Calculated properties

DFT-r2SCAN run on NaScTe2 [P63/mmc] finished: volume of the conventional unit cell = 235.7 Å³, number of atoms in the cell = 8
rVV10 run on C10H10Au2Cl2N2O2 [P-1] finished: volume of the conventional unit cell (56 atoms) = 706.1 Å³, volume per atom = 12.61 Å³
r2SCAN+U run on Rb2KFeOF5 [I4mm] finished: volume of the conventional unit cell (20 atoms) = 339.2 Å³
DFT-r2SCAN run on Pt2ZnAl2Si [I-42d] finished: volume of the conventional unit cell = 400.1 Å³, number of atoms in the cell = 24
HISS run on Pb5S4Te [I-4m2] finished: volume of the conventional unit cell = 752.4 Å³, number of atoms in the cell = 20, volume per atom = 37.62 Å³
DFT-PBEsol run on KNa2Nb2O4 [R-3m] finished: volume of the conventional unit cell (hexagonal axes, 27 atoms) = 355.1 Å³, volume per atom = 13.15 Å³
r2SCAN+U run on AgVF7 [Cccm] finished: volume of the conventional unit cell = 559.1 Å³, number of formula units Z = 4
BLYP run on Ag2Nb(S2)(P2S6) [Pnma] finished: volume of the conventional unit cell (Z = 8) = 2532 Å³
DFT-PBEsol run on Mg2BC2 [I4/mmm] finished: volume of the conventional unit cell (Z = 2) = 114.3 Å³
DFT-PBEsol run on BaAu4Sb [F-43m] finished: volume of the conventional unit cell (24 atoms) = 523.6 Å³, volume per atom = 21.82 Å³
DFT-r2SCAN run on TiNbAs [Pnma] finished: volume of the conventional unit cell (12 atoms) = 200.2 Å³
DFT-PBE run on TaSi3Ge4 [P-43m] finished: volume of the conventional unit cell = 187.3 Å³, number of atoms in the cell = 8
DFT-r2SCAN run on NbAuSn2 [Amm2] finished: volume of the conventional unit cell = 510.0 Å³, number of formula units Z = 6, volume per atom = 21.25 Å³
DFT (LDA) run on GdAgGe [P-62m] finished: volume of the conventional unit cell (9 atoms) = 177.0 Å³
PET-OMAD-S (machine-learned potential) run on In4Sn [C2/m] (remark: doubtful) finished: volume of the conventional unit cell = 257.7 Å³, number of atoms in the cell = 10
rVV10 run on Ti4AlGeC2 [P-6m2] finished: volume of the conventional unit cell (Z = 1) = 111.2 Å³